r2SCAN gives orthorhombic CoSc2IO8 in Cmmm, #65 an energy above the convex hull of 24 meV atom⁻¹, a cohesive energy of 5.02 eV per atom, a mass density of 4.90 g/cm3 and an energy of formation including the spin-orbit interaction of -1.950 eV per atom. G0W0 from r²SCAN, before the exciton gives triclinic Zn7Be5Si6O24 in P1, #1 a computed QP gap Eg (G₀W₀, no e–h interaction) of 7.00 eV. HSE06 gives an As-site vacancy in tetragonal ordered ZnSn0.5Si0.5As2 in I-4, #82 a charge-state transition level (0/1+) referenced to the VBM of 0.53 eV, a donor ionization energy (0/1+) of 0.83 eV, an acceptor ionization energy (1-/0) of 0.90 eV and a charge-state transition level (1-/0) under the CBM of 0.46 eV. r2SCAN predicts that triclinic Be4O3(SeO4) in P1, #1 has a mass density of 3.01 g/cm3, an E_hull (compound itself excluded from the hull) of 90 meV atom⁻¹ and a cohesive energy of 5.25 eV per atom. r²SCAN+D4 gives the (11-20) face of trigonal Sr2CdO3 in P-3m1, #164 (10.6 Å film) a computed E_gap of 2.0 eV. strained cells' levels (r²SCAN, without spin-orbit coupling) gives chalcopyrite zinc tin arsenide in I-42d, #122 a CBM deformation potential E_def of 6.9 eV. r²SCAN+rVV10 gives Mg(BC4N4)2·2H2O in I-42d a N 2p orbital occupancy per atom of 3.5, an occupied N 2p band centre relative to the VBM of -1.77 eV, a H 1s orbital occupancy per atom of 0.4 and an occupied H 1s band centre relative to the VBM of -5.71 eV. r²SCAN+U gives Li4MnFe3O8 in C2/m an E_f of -2.0 eV per atom. r2SCAN gives cubic NaYB12 in Fm-3m, #225 a zz component of the Na electric-field-gradient tensor in its principal axis system of 0.00 ×10²¹ V/m², a zz component of the Y electric-field-gradient tensor in its principal axis system of 0.00 ×10²¹ V/m², a zz component of the B electric-field-gradient tensor in its principal axis system of -1.30 ×10²¹ V/m², an EFG asymmetry parameter η at the B site of 0.29, an unsigned quadrupole coupling constant (QCC) of B of 1.28 MHz and a highest B NQR frequency of 0.648 MHz. HSE06 + SOC predicts that trigonal Au7P10I in P-31m, #162 has an undoped conductivity σ divided by scattering time τ at 600 K of 0.0029 ×10¹⁸ per Ω m s and an undoped conductivity σ divided by scattering time τ at 900 K of 0.069 ×10¹⁸ per Ω m s. r2SCAN predicts that tetragonal LaCo9Ge4 in I4/mcm, #140 has a computed E_gap of 0.0 eV. r2SCAN gives orthorhombic FeRhIr4 in Pmmm, #47 an elastic constant C44 of 206 GPa, an elastic constant C55 of 113 GPa and an elastic constant C66 of 222 GPa. PBEsol predicts that orthorhombic PuIn2 in Cmmm, #65 (+2.25% biaxial strain in the (100) plane, other dimensions held) (remark: not the ground state) has a net spin moment of 0.0 Bohr magnetons per atom. LDA gives Rb3NaLiI5 in Imm2 a directionally averaged hole effective mass (harmonic mean) of 0.882 m_e. r²SCAN+U gives monoclinic MgMn3CrO8 in Cm, #8 a modulus of rigidity (G) of 65.3 GPa, a Young's modulus of 170 GPa, a Poisson ratio of 0.30, a mass density of 4.31 g/cm3, a bulk modulus of 140 GPa and an elastic anisotropy index Aᵁ of 0.46. r²SCAN + SOC gives monoclinic AgP3S6 in P2/c, #13 a SOC-induced valence-band spin splitting of 0.00 meV, a linear-in-k valence-band spin-splitting parameter of 0.00 eV Å, a spin splitting of the conduction band of 0.00 meV and a conduction-band spin-splitting coefficient α of 0.00 eV Å. HSE06 gives C at an interstitial site in amorphous In0.1429Ga0.1429Zn0.1429O0.5714 (mean over sites) (remark: this method failed its lab check; a learned potential made the glass; only 1 of 6 sites gave a value; it probably ionises further) a charge-state transition level (2+/3+) referenced to the VBM of 2.65 eV and a charge-state transition level (2+/3+) under the CBM of 0.13 eV. r2SCAN gives hexagonal Ba4Zn3Ge5 in P-6m2, #187 an interband part of Im ε(ω) at a photon energy of 3 eV of 10 and an interband part of Im ε(ω) at a photon energy of 5 eV of 7.2. r2SCAN gives orthorhombic La3Au2Ga3 in Cmcm, #63 a density of states at the Fermi level with spin-orbit coupling of 0.71 per eV per atom. HSE06 predicts that N at an interstitial site in amorphous Sc0.4O0.6 (mean over sites) (remark: this method missed its lab check; a learned potential made the glass) has a vertical (Franck–Condon) -1 → 0 transition level above the VBM of 1.04 eV, a -1 → 0 charge transition level below the conduction band bottom, atoms fixed in the relaxed structure of charge state -1 of 4.42 eV, a vertical (Franck–Condon) -2 → -1 transition level above the VBM of 0.81 eV, a -2 → -1 charge transition level below the conduction band bottom, atoms fixed in the relaxed structure of charge state -2 of 4.65 eV, a vertical (Franck–Condon) -2 → -3 transition level above the VBM of 4.21 eV and a -2 → -3 charge transition level below the conduction band bottom, atoms fixed in the relaxed structure of charge state -2 of 1.25 eV. r2SCAN gives hexagonal MnZn2 in P6/mmm, #191 a position of the reflectivity dip of 490 nm and a R at the reflectance dip of 48 %. r²SCAN+rVV10 gives C9H20N2O4 in P21 an electron effective mass of 3.70 m_e. r2SCAN predicts that tetragonal Sr2MgAg4In3 in P-4m2, #115 has a 4d-projected local density of states at the Fermi level per eV per strontium atom of 0.67, a 4d-projected local density of states at the Fermi level per eV per silver atom of 0.061, a 5s-projected local density of states at the Fermi level per eV per indium atom of 0.051 and a 5p-projected local density of states at the Fermi level per eV per indium atom of 0.89. HSE12 gives Cu3Au-type Ni3In (+2.4% uniaxial strain along [001]) a wavenumber of the lowest-lying optical phonon at the Brillouin zone centre (negative if imaginary) of 151.2 1/cm.